Q: What does r2SCAN+rVV10 give for Al2Si4O12 (#2)?
A: The exfoliation energy (E_exf) is 15.7 meV/Å², the exfoliation energy is 21 meV per atom, the monolayer ionization energy is 7.49 eV and the monolayer electron affinity is 3.60 eV.

Task: estimate the r²SCAN result for Sc2PtGe2 (P4/mbm).
Answer: L* (CIELAB colour) 73, color coordinate a* 0.00, CIE 1976 b* coordinate 0.00 and colour coordinate C* (CIELAB) 0.00

Task: estimate the r2SCAN+rVV10 result for AlGeSe3 (P-31m).
Answer: density ρ 4.76 g cm⁻³, decomposition energy (negative if stable) 12 meV per atom and atomisation energy per atom 3.81 eV/atom

Task: estimate the r²SCAN result for the (11-20) facet of Co12Sc2P7 (#174) (CoP termination above P).
Answer: work function 4.57 eV

Q: What does r²SCAN give for SrSiB2O6 (#1)?
A: The atomic volume is 10.3 Å³/atom.

Task: estimate the r²SCAN result for Cu2SnSiCl12 (P-1).
Answer: net spin moment 0.12 μB per atom

Q: What does r2SCAN+rVV10 give for BaSrGaGeN (P21/m) (at 600 K)?
A: The κ_lat (a axis) is 1.3 W/(m·K), the b-axis lattice thermal conductivity is 2.2 W/(m·K) and the lattice thermal conductivity κl in the c direction is 1.1 W/(m·K).

Task: estimate the r²SCAN result for CsDyS2O8 (#147) (remark: 4f levels left out).
Answer: energy above the hull (EAH) 0.0 meV per atom and density ρ 3.78 g cm⁻³

Q: What does r²SCAN give for Pt3Rh8 (#12)?
A: The mean Bader charge on rhodium atoms is 0.11 e and the mean Bader charge on platinum atoms is -0.29 e.

Task: estimate the HSE03+SOC result for Pt replacing Zr (PtZr) (3-fold site) in hexagonal zirconium(II) oxide (5.56% Pt).
Answer: average DOS within approximately ±0.4 eV of the Fermi level 0.108 states/eV per atom

Q: What does r²SCAN give for a film of Rh on SiGe(100)?
A: The interfacial energy per unit area (γ_int) is -2.77 J/m^2.

Task: estimate the r²SCAN result for Zr6P2S (#12).
Answer: mean atoms-in-molecules (AIM) basin volume for Zr 18.2 Å^3, mean atoms-in-molecules (AIM) basin volume for P 22.9 Å^3 and mean atoms-in-molecules (AIM) basin volume for S 20.1 Å^3

Q: What does r²SCAN give for W4Ta (#139)?
A: The atomic volume is 16.2 Å³/atom.

Q: What does r2SCAN+rVV10 give for Fm-3m LaSb(100) on R3m MoS2(0001) (remark: this method failed a lab check: work of separation)?
A: The work of separation per unit area is 0.497 J/m^2.

Task: estimate the PBEsol+DMFT result for InNi2Pd (#123) (+2% biaxial strain in the (001) plane, other dimensions held).
Answer: calculated energy gap 0.00 eV

Task: estimate the r²SCAN result for WAgO4 (#13).
Answer: θCW -48 K